Calculated properties

| Crystal | Space group | Method | Remark | Result |
|---|---|---|---|---|
| Cd1 Cr1 F4 | I4/mcm | LDA+U | - | total magnetic moment 4.00 μB/formula unit |
| VF3 | I4/mcm | r2SCAN+U | - | total spin moment 2.0 μB per formula unit |
| Cu1 K2 Nb1 Se4 | Fddd | r2SCAN | - | total magnetic moment 0.00 μB/formula unit |
| NaLaTiReO6 | P21 | HSE06 | - | total magnetic moment per formula unit 0.00 μB |
| elpasolite Rb2NaLuF6 | - | HSE06 | - | magnetic moment 0.00 μB/formula unit |
| Li2 Mg1 Se4 Si1 | P-42c | r2SCAN+rVV10 | - | total magnetic moment per formula unit 0.00 μB |
| Au1 Na1 S2 | C2/m | r2SCAN+rVV10 | - | magnetic moment 0.00 μB per formula unit |
| Cd2 Pt3 Zn1 | P4/mmm | r2SCAN | - | net magnetic moment 0.00 μB/formula unit |
| Au2 Si2 Th1 | I4/mmm | r2SCAN | - | total magnetic moment per formula unit 0.00 μ_B |
| PtSe2 (platinum diselenide) | R-3m | r2SCAN+D4 | - | total magnetic moment per formula unit 0.00 μ_B |
| Fe2 Nb1 | I4/mmm | optB88-vdW | - | magnetic moment 3.52 μB/formula unit |
| Li5Mn2BiP2 | I4/mmm | r2SCAN+rVV10 | - | net magnetic moment 0.00 μB/formula unit |
| Ag1 Ba1 S2 Sc1 Se1 | P2_1/m | r2SCAN | - | magnetic moment 0.00 μB per formula unit |
| Ga2 Rh1 Sr8 | C2/m | r2SCAN | - | total spin moment 0.00 μB per formula unit |
| Mg1 Mn1 Si1 | P4/nmm | HSE06 | other calculations of this phase find no net moment | magnetic moment 4.07 μB/formula unit |
| Al1 Co1 Nb1 Ni1 | P4_2/mmc | PBEsol | doubtful; another spin order may be lower | total magnetic moment per formula unit 0.97 μ_B |
| Cu1 Hf1 Pd1 | I4mm | r2SCAN | - | magnetic moment 0.00 μB per formula unit |
| Cr1 Cu1 Rh1 Se4 | Imma | r2SCAN | - | magnetic moment 2.39 μB/formula unit |
| Co3 Fe13 | P4/mmm | r2SCAN | - | total magnetic moment 39.7 μB/formula unit |
| Pd2 Si2 U1 | I4/mmm | MS1 | - | magnetic moment 0.00 μB per formula unit |
| Fe3 Ge1 | Pm-3m | r2SCAN | - | total magnetic moment per formula unit 7.60 μ_B |
| β-manganese dioxide | - | r2SCAN+rVV10 | - | total magnetic moment 0.00 μB per formula unit |
| Ni3Rh2Pt4 | C2/m | r2SCAN | - | total spin moment 5.82 μB/formula unit |
| layered perovskite Sr2RuO4 | I4/mmm | LAK | - | magnetic moment 2.00 μB/formula unit |